Calculated properties

formula; symmetry; case; theory; remark; result
W6Fe7; R-3m; -; DFT (r2SCAN); -; net magnetization 0.00 μ_B/atom
Ca4ZrN4; P-1; -; DFT (r2SCAN); -; bulk modulus B 93 GPa
C2H4O; P2_1/c; -; r2SCAN+rVV10; -; "number of electrons in occupied 2p states per C atom 2.9; DOS-weighted average of E − E_VBM over occupied C 2p states -4.40 eV; number of electrons in occupied 1s states per H atom 0.8; DOS-weighted average of E − E_VBM over occupied H 1s states -5.91 eV; number of electrons in occupied 2p states per O atom 4.6; DOS-weighted average of E − E_VBM over occupied O 2p states -2.96 eV"
FePt2Ni; P4/mmm; +1% biaxial strain in the (001) plane, other dimensions held; HSE03; -; net magnetization 1.42 μ_B/atom
ordered Mg0.75Zn0.25O; P-43m; point defect Mg_i; DD-RSH-CAM; further charges may be stable; "E(2+/+) - E_VBM 5.60 eV; E_CBM - E(2+/+) 0.89 eV"
MgCu4In; F-43m; -; DFT (PBEsol); -; ΔEf -0.12 eV/atom
Ba3Sn2P4; P2_1/c; point defect v_Sn, 4e site (0.35, 0.62, 0.41); r2SCAN+rVV10 with HSE06 band edges; further charges may be stable; "E(2+/0) - E_VBM 1.00 eV; E_CBM - E(2+/0) 0.35 eV; E(0/2−) - E_VBM 1.02 eV; E_CBM - E(0/2−) 0.32 eV; E(2−/3−) - E_VBM 1.04 eV; E_CBM - E(2−/3−) 0.31 eV"
AgTlTe; Pnma; -0.8% (001) biaxial strain; DFT (r2SCAN); -; min. optical phonon freq. at Γ (imag. as negative) 23.15 cm⁻¹
KGaPu2Cl8; P2/m; -; r2SCAN+U; -; "Ga quadrupolar coupling magnitude 11.7 MHz; frequency of the uppermost Ga NQR line 5.85 MHz"
GeSiC2; Ama2; (100) surface, 5.3 Å film; DFT (PBEsol); -; valence band maximum below the vacuum level 4.87 eV
AgScSe2; P-42_1m; -; DFT (r2SCAN); -; "in-plane electron effective mass m*ab 2.0 m_e; electron effective mass along c 0.65 m_e"
Sr2Zn2In; Cmmm; -; DFT (r2SCAN); -; "electric field gradient (EFG) Vzz at strontium nuclei 1.60 ×10²¹ V/m²; Sr-site field-gradient asymmetry parameter 0.95; Sr quadrupolar coupling magnitude 11.8 MHz; frequency of the uppermost Sr NQR line 1.82 MHz; electric field gradient (EFG) Vzz at zinc nuclei 5.35 ×10²¹ V/m²; Zn-site field-gradient asymmetry parameter 0.44"
C3FN; P2_1/m; -; rVV10; -; min. optical phonon freq. at Γ (imag. as negative) 56.80 cm⁻¹
Mg3Te2Se; Cc; point defect Mg_i; r2SCAN+rVV10 with HSE06 band edges; further charges may be stable; "zero-phonon line (ZPL) for hole capture at q = +1 2.52 eV; vertical emission energy for radiative hole capture by the +1 state 1.68 eV; emission bandwidth at 300 K for hole capture by a center of charge +1 0.50 eV"
Ag2USe3; P21/m; -; r2SCAN+rVV10; -; "mean Ag Bader volume 20.1 Å^3; mean U Bader volume 20.8 Å^3; mean Se Bader volume 27.9 Å^3"
Zr2Cr4Si5; Ibam; -; DFT (r2SCAN); -; "rigidity modulus 110 GPa; modulus of elasticity 254 GPa"
AgCuZnSnSe4; I-4; n-type carriers; HSE06+SOC; -; "highest power factor normalised by the relaxation time at 300 K with a Seebeck coefficient of magnitude no less than 100 microvolts per K 1.2 ×10¹⁰ W/(m K² s); highest power factor normalised by the relaxation time at 600 K with a Seebeck coefficient of magnitude no less than 100 microvolts per K 3.4 ×10¹⁰ W/(m K² s)"
TlPdPS4; I4/mcm; -; r2SCAN+rVV10; -; "number of electrons in occupied 3p states per S atom 4.5; DOS-weighted average of E − E_VBM over occupied S 3p states -3.28 eV"
LaBi2O4Te; P4/mmm; -; DFT (r2SCAN); -; "wavelength of the reflectance dip 670 nm; reflectance at the dip minimum 11 %"
CrNbO5; P1; -; r2SCAN+U+rVV10; -; volume 12.1 Å³ per atom
Hf4Ir3Cu; Pmm2; -; DFT (r2SCAN); -; "optical dielectric constant (real part, 633 nm) 3.6; absorptive part ε2 of the complex permittivity for 633 nm light 19"
Mo8Ga40C; R-3; -; DFT (r2SCAN); -; density of states at the Fermi level 0.37 per eV per atom
Zn5NiO6; C2/m; shear strain of +4.5% between the [100] and [010] directions; DFT (r2SCAN); without LO-TO splitting; highest phonon wavenumber at q = 0 (without LO–TO splitting) 530 cm⁻¹
Ba3In11; Immm; -; DFT (r2SCAN); -; "N_5d(EF) of Ba in states/(eV·Ba atom) 0.44; N_5s(EF) of In in states/(eV·In atom) 0.087; N_5p(EF) of In in states/(eV·In atom) 0.30"